DFT results

r2SCAN+rVV10 predicts that monoclinic ordered Sn₂Se₀.₅S₂.₅ in C2/m, no. 12 has an energy above hull (E_hull) of 104 meV per atom, an energy of cohesion of 3.60 eV/atom, a DOS at the Fermi level of 0.27 per eV per atom, a Sommerfeld constant without mass enhancement of 3.20 mJ/(mol K²), a theoretical density of 4.61 g cm⁻³ and a ΔEf with SOC of -0.402 eV/atom.

PBEsol+DMFT gives hexagonal NbNiAs in P-62m, no. 189 (fixed MoNiAs cell) an electronic specific heat coefficient Cel/T of 4.299 mJ/(mol K²).

PBEsol+DMFT gives cubic ScZrRhCu in F-43m, no. 216 (pressure: 12 GPa) an electronic specific heat coefficient Cel/T of 6.308 mJ/(mol K²).

r2SCAN meta-GGA gives hexagonal ZnGa₆Al₂ in P-6m2, no. 187 an energy above hull (E_hull) of 129 meV per atom, an energy of cohesion of 2.73 eV/atom, a DOS at the Fermi level of 0.39 per eV per atom, a Sommerfeld constant without mass enhancement of 8.37 mJ/(mol K²) and a theoretical density of 5.80 g cm⁻³.